Calculated properties

r²SCAN+rVV10 run on SnGeSe2 in Pmn21, at 300 K finished: phonon frequency below which 50% of the heat is carried = 44 cm⁻¹, phonon frequency below which 90% of the heat is carried = 101 cm⁻¹